- alpha-Ti: DFT (PBE) unit cell volume 34.86 Å³, number of atoms in the cell 2
- LiAu [Fm$\bar{3}$m, no. 225]: r2SCAN meta-GGA volume of the unit cell 144.1 Å³, number of atoms in the cell 8, volume per atom 18.01 Å³
- Hf$_2$TiTe$_3$H$_6$ [Cm, no. 8]: r2SCAN meta-GGA cell volume V 320.6 Å³, number of formula units Z 2
- Cd$_2$GeSiP$_4$ [I$\bar{4}$, no. 82]: r2SCAN meta-GGA unit cell volume 349.4 Å³, number of atoms in the cell 16, volume per atom 21.84 Å³
- Ru$_3$Al$_2$ [P$\bar{6}$m2, no. 187]: r2SCAN+rVV10 volume of the unit cell (Z = 1) 76.66 Å³, volume per atom 15.33 Å³
- Zr$_2$TaTe$_6$ [C2/m, no. 12]: rev-vdW-DF2 unit cell volume 516.1 Å³, number of formula units Z 2, volume per atom 28.67 Å³
- TlGeCl$_3$ [P6$_3$, no. 173]: r2SCAN meta-GGA unit-cell volume (Z = 2) 314.9 Å³
- Sr$_6$Pb$_{12}$(OH)$_4$S$_{15}$Br$_2$ [C2/m, no. 12]: vdW-DF3-opt2 volume of the unit cell 2081 Å³, number of formula units Z 2
- PtVS$_2$ [R$\bar{3}$m, no. 166]: r2SCAN meta-GGA volume of the unit cell (hexagonal axes) 188.3 Å³, number of formula units Z 3, volume per atom 15.69 Å³
- FeC$_4$O$_4$ [Ibam, no. 72]: r2SCAN+rVV10 cell volume 495.1 Å³, number of formula units Z 4
- HfNi2Te3 [C2/m]: DFT (PBEsol) volume of the unit cell 532.0 Å³, number of formula units Z 4, volume per atom 22.17 Å³
- NbVW$_2$ [C2/m, no. 12]: SevenNet-l3i5 (machine-learned potential) volume of the unit cell (Z = 8) 509.4 Å³